Simulation summary

formula & method & work of separation [J/m²] & shortest film–substrate distance [Å] & work function of HoTl minus that of TiAlN$_2$ [eV] \\
\hline
HoTl(100) on TiAlN$_2$(001) [rock salt (100)] & r2SCAN+rVV10 & 2.13 & 2.53 & 1.89 \\